Ga2AlN2As in No. 44 | DFT (PBEsol) | E_form -0.41 eV per atom